First-principles data

Task: estimate the PBEsol result for InCo2Y (No. 51).
Answer: density of states within about 0.2 eV of the Fermi energy 1.344 states/eV per atom, spin polarization ratio near the Fermi energy -54.84 % and maximum local spin moment 1.304 μB

Task: estimate the r2SCAN+U result for OsCrSr2O6 (No. 148) (at 300 kelvin).
Answer: κ_lat 3.7 W/(m·K), lattice thermal conductivity without isotope scattering 3.7 W/(m·K), κ_L at 100 nm grain size 3.3 W/(m·K), lattice component of thermal diffusivity 1.3 mm²/s, C_V per unit volume 2.76 MJ/(m³ K) and heat-capacity-weighted anharmonic linewidth-to-frequency ratio in percent 2.5